compound	symmetry	system	functional	remark	result
Y5In6	Immm	-	r²SCAN	-	nearest neighbours (In–In) 3.08 Å; nearest neighbours (Y–In) 3.14 Å
Sr$_3$Ir$_2$Sn$_4$	#12	-	r²SCAN	-	elastic constant (C46) 0.1 GPa
Mg$_2$Ga$_8$Al	#123	-	r²SCAN	-	reflectance (450 nm) 85 %; reflectance (550 nm) 84 %; reflectance (633 nm) 85 %; reflectance (650 nm) 85 %
SrCa6Ag2	C2/m	-	r²SCAN	-	interband ε2 (3 eV) 1.9; interband ε2 (5 eV) 2.5
Mn4Rh2As3	Amm2	-	r²SCAN	-	bulk modulus 112 GPa
Sc$_5$Se$_4$S(310) surface	#87	-	PBEsol	-	surface energy 0.53 J/m²
Ca$_2$CmSbO$_6$	#7	-	r²SCAN	-	field gradient Vzz (Sb) -2.85 ×10²¹ V/m²; field gradient's asymmetry (Sb) 0.55; quadrupole coupling size (Sb) 37.4 MHz; highest NQR line (Sb) 10.7 MHz
HfSn$_2$S$_6$	#148	-	r2SCAN+D3(BJ)	-	lowest optical phonon at the zone centre (negative if imaginary) 33.02 cm⁻¹
Cu$_2$FeGeSe$_4$	#31	-	HSE06	not the ground state	net moment 0.50 μB per atom
In$_2$WO$_6$	#136	-	Boltzmann equation in the hybrid HSE06	-	share of the lattice thermal conductivity that is tunnelling between modes at 300 K by the Boltzmann equation in HSE06 5.24 %; ratio of the best direction's lattice thermal conductivity to the worst's at 300 K by the Boltzmann equation in HSE06 1.01; lattice thermal conductivity in its worst direction at 300 K by the Boltzmann equation in HSE06 10.26 W/(m K); mean width of the phonons, as a share of their frequency, at 300 K by the Boltzmann equation in HSE06 2.64 %; mean lattice thermal conductivity at 300 K by the Boltzmann equation in HSE06 10.34 W/(m K); mean lattice thermal conductivity in HSE06 at 300 K in grains of 20 nm 4.23 W/(m K)
TlAgFeCl$_5$	#15	-	r2SCAN+U+rVV10	-	net moment 0.00 μB per atom
norbergite-type Al$_3$BO$_6$	-	temperature: 300, grain: 20	Boltzmann equation in r2SCAN	-	mean lattice thermal conductivity at 300 K by the Boltzmann equation in r2SCAN 15.08 W/(m K); lattice thermal conductivity in its worst direction at 300 K by the Boltzmann equation in r2SCAN 12.78 W/(m K); ratio of the best direction's lattice thermal conductivity to the worst's at 300 K by the Boltzmann equation in r2SCAN 1.42; mean width of the phonons, as a share of their frequency, at 300 K by the Boltzmann equation in r2SCAN 0.90 %; share of the lattice thermal conductivity that is tunnelling between modes at 300 K by the Boltzmann equation in r2SCAN 5.82 %; mean lattice thermal conductivity in r2SCAN at 300 K in grains of 20 nm 6.1 W/(m K)